{"compound": "Rh2Ge3Te3", "space_group": "Cc", "system": "(100) surface", "method": "r²SCAN+rVV10", "specific surface energy [J m-2]": 0.42}
{"compound": "orthorhombic Ca2TiO4", "space_group": "Pbam", "system": "(001) surface plane", "method": "DFT-r2SCAN", "specific surface energy [J m-2]": 1.05}
{"compound": "tetragonal Cu2BeSnTe4", "space_group": "I-4", "system": "(112) surface plane", "method": "DFT-r2SCAN", "remark": "may be polar", "specific surface energy [J m-2]": 0.38}
{"compound": "Ba7SrPt8Te8O48", "space_group": "P312", "system": "(10-11) surface", "method": "DFT-r2SCAN", "remark": "may be polar", "specific surface energy [J m-2]": 1.06}
{"compound": "tetragonal In3AlN4", "space_group": "I-42m", "system": "(110) surface plane", "method": "DFT-r2SCAN", "specific surface energy [J m-2]": 1.74}
{"compound": "tetragonal CaSi3", "space_group": "I4/mmm", "system": "(100) surface plane, terminated by 4 Si over Si", "method": "DFT-r2SCAN", "specific surface energy [J m-2]": 0.73}
{"compound": "orthorhombic Zr5FePt2", "space_group": "Pbam", "system": "(100) surface plane, t_film = 10.7 Å", "method": "DFT-PBEsol", "specific surface energy [J m-2]": 1.61}
{"compound": "orthorhombic Mg3Ga2Ge3", "space_group": "Pnma", "system": "(203) surface plane", "method": "DFT-r2SCAN", "specific surface energy [J m-2]": 0.70}